Crystal & Symmetry & System & Functional & Remark & Result \\
\hline
Ca2ScRuO6 & No. 225 & - & r2SCAN & not the ground state & lowest optical-branch frequency at the BZ center (negative for an imaginary mode) -223.8 1/cm \\
Li2In2S3Se & C2 & - & PET-MAD-S 1.6 (machine-learned potential) & - & lowest optical-branch frequency at the BZ center (negative for an imaginary mode) 82.43 1/cm \\
LiRbHgTe & F-43m & - & SevenNet-0+D3(BJ) (machine-learned potential) & - & lowest optical-branch frequency at the BZ center (negative for an imaginary mode) -53.15 1/cm \\
BeZn2Te3 & No. 156 & external pressure of 1.5 GPa & HSEsol & - & lowest optical-branch frequency at the BZ center (negative for an imaginary mode) 40.17 1/cm \\
Ti2ZrVGe2 & No. 115 & ε_biax = -1% in the (001) plane & HSE06 & - & lowest optical-branch frequency at the BZ center (negative for an imaginary mode) 118.2 1/cm \\
Sc5Al2N7 & No. 166 & - & PBEsol & - & lowest optical-branch frequency at the BZ center (negative for an imaginary mode) 92.50 1/cm; average κL at 300 K 21.08 W/mK; κL (⊥ c, 300 K) 21.53 W/mK; c-axis κ_lat at 300 K 20.20 W/mK; average lattice thermal conductivity of the isotopically pure crystal at 300 K 21.09 W/mK \\
Rb3Bi3Te2SSe3 & No. 8 & lattice fixed to that of K3Bi3Te2SSe3 & r2SCAN & - & lowest optical-branch frequency at the BZ center (negative for an imaginary mode) 41.70 1/cm \\
CoSnSi & No. 11 & - & PBEsol & - & lowest optical-branch frequency at the BZ center (negative for an imaginary mode) 96.57 1/cm; electron-phonon mass enhancement parameter λ 0.352; electron mean free path at 300 K 7.095 nm \\
BaCaHgSb2 & Cmc21 & - & SevenNet-0 (machine-learned potential) & - & lowest optical-branch frequency at the BZ center (negative for an imaginary mode) 25.27 1/cm \\
MnFeZn2 & No. 225 & - & r2SCAN & - & lowest optical-branch frequency at the BZ center (negative for an imaginary mode) 175.2 1/cm \\
VAgZn2 & No. 123 & - & PBEsol & - & lowest optical-branch frequency at the BZ center (negative for an imaginary mode) 95.71 1/cm; ab-plane electron-phonon resistivity at 300 K 17.56 μΩ·cm; phonon-induced electrical resistivity in the c direction at 300 K 23.86 μΩ·cm; electron-phonon mass enhancement parameter λ 0.393; electron mean free path at 300 K 6.330 nm \\
Ca3SiF2 & Cmcm & - & PBEsol & - & lowest optical-branch frequency at the BZ center (negative for an imaginary mode) 63.86 1/cm \\
NaLiAu2Pb2Te4 & No. 3 & - & HSE06 & - & lowest optical-branch frequency at the BZ center (negative for an imaginary mode) 25.96 1/cm \\
CuZnIn & No. 216 & - & r2SCAN & - & lowest optical-branch frequency at the BZ center (negative for an imaginary mode) 128.1 1/cm; electron-phonon mass enhancement parameter λ 0.392; electron mean free path at 300 K 16.55 nm \\
Zr3SSeTe4 & No. 156 & ε_biax = -2% in the (0001) plane & rVV10 & - & lowest optical-branch frequency at the BZ center (negative for an imaginary mode) 19.33 1/cm \\
β-Sn & I41/amd & +2% biaxial strain in the (110) plane & PBEsol & - & lowest optical-branch frequency at the BZ center (negative for an imaginary mode) 44.72 1/cm \\